DFT-r2SCAN gives Al4N2PAs in Cm a unit cell volume (16 atoms) of 246.8 Å³. DFT-r2SCAN gives MoBe4C3 in P63/mmc a unit-cell volume of 120.8 Å³, a number of formula units Z of 2 and a volume per atom of 7.550 Å³. OFR2 gives SrHN in I4mm a cell volume V of 84.35 Å³ and a number of formula units Z of 2. PBE+U gives RbTlMnO4 in P1 a cell volume V of 299.5 Å³, a number of atoms in the cell of 14 and a volume per atom of 21.39 Å³. DFT-PBEsol gives TiFe4Pd in F-43m (remark: doubtful) a cell volume of 290.9 Å³ and a number of atoms in the cell of 24. rev-vdW-DF2 gives Sc2RuZn2 in I4/mmm a unit cell volume (Z = 2) of 169.4 Å³. HISS gives CoGaGe in F-43m a unit cell volume (12 atoms) of 169.6 Å³. DFT-r2SCAN predicts that Zr2Zn3 in Fdd2 has a conventional cell volume of 707.2 Å³ and a number of atoms in the cell of 40. DFT-PBEsol gives Sn4Ge9C3 in P3m1 a unit-cell volume (Z = 1) of 335.2 Å³. DFT-PBEsol predicts that MgCuSn2 in Cmcm has a volume of the unit cell of 335.5 Å³, a number of atoms in the cell of 16 and a volume per atom of 20.97 Å³. DFT-r2SCAN predicts that Ba4Mo13O14N7 in P4/mmm has a unit cell volume of 472.0 Å³ and a number of atoms in the cell of 38. PET-OMat-S (machine-learned potential) gives Y2IrNi in Fm-3m a unit cell volume of 316.4 Å³ and a number of atoms in the cell of 16. DFT-PBEsol predicts that TiVO4 in Cmmm has a conventional cell volume of 120.4 Å³, a number of atoms in the cell of 12 and a volume per atom of 10.03 Å³. DFT-r2SCAN predicts that Mg3Ag2In in P4/mmm has a unit cell volume of 117.0 Å³ and a number of formula units Z of 1. r²SCAN-L gives delafossite copper aluminum dioxide in R-3m a volume of the unit cell (hexagonal axes) of 119.5 Å³ and a number of atoms in the cell of 12. DFT-PBE predicts that CdMnSe2 in P3m1 has a cell volume V (Z = 1) of 111.1 Å³. BEEF-vdW gives Ti3W2Al in P4/mmm a unit cell volume (Z = 1) of 97.33 Å³. DFT-r2SCAN predicts that Zr3PdZn2 in P4/mmm has a unit cell volume (6 atoms) of 110.5 Å³ and a volume per atom of 18.41 Å³. DFT (LDA) predicts that tetragonal silicon(IV) sulfide in I-42d has a cell volume V of 249.2 Å³ and a number of formula units Z of 4. HSE06+D3 predicts that elemental fluorine (F) in Cmce has a volume of the unit cell of 124.7 Å³, a number of atoms in the cell of 8 and a volume per atom of 15.58 Å³. r²SCAN+rVV10 gives C8H7NO3S in P21/m a cell volume V of 404.4 Å³ and a number of atoms in the cell of 40. DFT (LDA) predicts that MnPt3Ga2 in P-3m1 (remark: not the ground state) has a volume of the conventional unit cell (Z = 1) of 85.41 Å³ and a volume per atom of 14.23 Å³. r²SCAN+D3(BJ) gives Ga2BPAs2 in Imm2 a unit cell volume of 221.4 Å³, a number of atoms in the cell of 12 and a volume per atom of 18.45 Å³. DFT-PBE gives Ag2PbGeS4 in C2/m a unit cell volume (16 atoms) of 325.3 Å³ and a volume per atom of 20.33 Å³. DFT-HSE06 gives KBe4Sb3 in P4/mmm a volume of the conventional unit cell of 174.4 Å³ and a number of atoms in the cell of 8. PBE+D4 gives In3PNSb in Imm2 a volume of the conventional unit cell (Z = 2) of 297.5 Å³ and a volume per atom of 24.79 Å³. DFT-r2SCAN gives Mo6AlSi in Pm-3 a volume of the unit cell of 118.8 Å³ and a number of atoms in the cell of 8. EAM (force field) predicts that TaWAl10 in P312 has a volume of the unit cell of 202.2 Å³, a number of formula units Z of 1 and a volume per atom of 16.85 Å³. DFT-PBEsol predicts that KCuZrSe3 in Cmcm has a volume of the conventional unit cell of 563.3 Å³ and a number of formula units Z of 4. DFT-PBEsol gives Bi2RuTiO6 in R-3 a unit cell volume (hexagonal axes, Z = 3) of 355.3 Å³. DFT (LDA) predicts that Ti5RuAlC3 in R3m has a unit-cell volume (hexagonal axes) of 362.8 Å³, a number of atoms in the cell of 30 and a volume per atom of 12.09 Å³. DFT-PBEsol gives Ca3GaN in Pm-3m a cell volume V of 111.4 Å³ and a number of atoms in the cell of 5.